Computed values

tetragonal ZrO2 (100)/kesterite Cu2ZnSnS4 (100) stack | r2SCAN+rVV10 | W_sep: 0.491 J m-2 | minimum interfacial distance: 1.67 Å | interface dipole (ID): -1.32 eV
ScTiAg4 (P4/mmm) | r2SCAN meta-GGA | B_0: 109 GPa
Zr2TiInC (P4/mmm) | r2SCAN meta-GGA | formation energy: -0.6 eV atom⁻¹
WCo2Zn (P4/mmm), -2.4% biaxial strain in the (001) plane, other dimensions held | r2SCAN meta-GGA | computed energy band gap: 0.0 eV
ordered Hf0.5Ti0.5Pd2Al (P-6m2), (11-20) surface plane, 8.4 Å thick layer | DFT (PBEsol) | computed energy band gap: 0.0 eV
PbFCl-type barium fluoride chloride, T/K = 600 | r2SCAN meta-GGA | cubic force at classical thermal amplitudes (% of harmonic): 29 | percentage of the inverse lifetime of heat-carrying phonons due to four-phonon collisions: 15 | Wigner coherence term as a percentage of total κ_L: 11
K2TlCeS4 (P2/m) | r2SCAN+rVV10 | absolute value of the spin moment μ_S at the Ce site (SOC included): 0.72 Bohr magnetons | total spin magnetic moment with spin-orbit coupling: 0.71 μB per formula unit
GeSb4S7 (P2_1/m), (101) surface plane, half a plane of S termination above half a plane of S and SbS, from the bulk band edges | r2SCAN+rVV10 | surface ionization potential: 5.7 eV
ScHfTiB6 (P-6m2) | r2SCAN+rVV10 | calculated density: 6.58 g/cm^3 | signed distance to the hull of all other phases (positive above): 17 meV per atom | E_coh: 7.00 eV atom⁻¹ | DOS at E_F: 0.17 per eV per atom
BT2 (C2), (001) surface plane | r2SCAN meta-GGA | surface energy σ: 0.8 J m-2
CaMg2Zn6 (Immm) | r2SCAN meta-GGA | plasma energy: 5.66 eV | RMS Fermi velocity: 8.64 ×10⁵ m/s | λ × ρ_0: 14.6 ×10⁻¹⁶ Ω m² | ħω_p,min: 5.34 eV | maximum plasma frequency: 6.19 eV | product of bulk resistivity and mean free path (ρ_0λ) along the optimal axis: 13.6 ×10⁻¹⁶ Ω m²
NiPtCuAl3 (Pmm2), 5 GPa | LAK | density of states within about 0.2 eV of the Fermi energy: 0.400 states/eV per atom
Cr3Zn2N (P4_132) | r2SCAN meta-GGA (remark: metallic, and in good metals electrons carry most of the heat) | Pugh's ratio B/G: 1.38 | longitudinal sound velocity: 6.10 km s⁻¹ | v_t: 3.70 km s⁻¹ | v_m: 4.09 km s⁻¹ | Θ_D: 531 K | minimum phonon thermal conductivity: 1.4 W/mK
BaTeS3 (Pnma), n-type carriers | HSE06+SOC | maximum S²σ/τ at 300 K: 9.2 ×10¹⁰ W/(m K² s) | maximum S²σ/τ at 600 K: 17 ×10¹⁰ W/(m K² s) | maximum S²σ/τ at 900 K: 23 ×10¹⁰ W/(m K² s)
MgNiGe2 (Cmcm) | r2SCAN meta-GGA | elastic tensor component C11: 168 GPa | elastic tensor component C12: 63.2 GPa | elastic tensor component C13: 75.4 GPa | elastic tensor component C22: 153 GPa | elastic tensor component C23: 51.1 GPa | elastic tensor component C33: 146 GPa
SrCu2GaSn (Imm2), on the lattice of SrAg2GaSn | DFT (PBEsol) (remark: without LO-TO splitting) | ω_max(Γ): 157 1/cm